| Compound | Symmetry | Method | Result |
|---|---|---|---|
| Sr$_2$CrNpS$_6$ | P2$_1$/c, #14 | r2SCAN | unit cell volume 458.6 Å³; number of formula units Z 2 |
| Mo6RuAg | Pm-3 | PET-OMat-S (machine-learned potential) | unit cell volume (8 atoms) 125.5 Å³ |
| La$_2$GeI$_2$ | R-3m, #166 | LDA | unit cell volume (hexagonal axes) 532.3 Å³; number of formula units Z 3; volume per atom 35.49 Å³ |
| Fe2Co3Cu3 | P4mm | r2SCAN | unit cell volume 91.12 Å³; number of formula units Z 1 |
| 6H-SiC | - | PBEsol | unit cell volume 124.7 Å³; number of atoms in the cell 12 |
| Hf$_4$Nb$_3$C$_7$ | C2/m, #12 | r2SCAN | unit cell volume 332.3 Å³; number of atoms in the cell 28; volume per atom 11.87 Å³ |
| Ga$_3$PSb$_2$ | Imm2, #44 | PET-MAD-S 1.6 (machine-learned potential) | unit cell volume (12 atoms) 308.2 Å³ |
| KLiCdS$_2$ | C2/m, #12 | LDA | unit cell volume (Z = 4) 461.4 Å³ |